DFT results

- NaVN$_{2}$ (I$\bar{4}$2d): r2SCAN mass density 3.15 g/cm³, cohesive energy 4.74 eV atom⁻¹
- CrVMoO$_{7}$ (R3): r2SCAN+U mass density 3.05 g/cm³, formation energy with respect to competing phases 10 meV per atom
- TlCu$_{2}$VO$_{4}$ (P$\bar{4}$2$_{1}$c): PBEsol mass density 5.83 g/cm³
- SrPdCl$_{4}$ (I4/mcm): r2SCAN mass density 3.64 g/cm³, formation energy with respect to competing phases 29 meV per atom, cohesive energy 3.58 eV atom⁻¹
- V$_{2}$CrB$_{6}$ (P6/mmm), spin-restricted: r2SCAN mass density 5.29 g/cm³, cohesive energy 6.15 eV atom⁻¹, electronic DOS g(E$_{F}$) 0.40 per eV per atom
- Rb2NaMn3F12 (P-1): r2SCAN+U mass density 3.61 g/cm³, formation energy with respect to competing phases -4 meV per atom
- Rb$_{3}$YH$_{6}$ (P2$_{1}$/c): PBE mass density 2.54 g/cm³, formation energy with respect to competing phases 89 meV per atom, cohesive energy 2.26 eV atom⁻¹
- KSrAs (P4/nmm): r2SCAN mass density 2.93 g/cm³, cohesive energy 2.80 eV atom⁻¹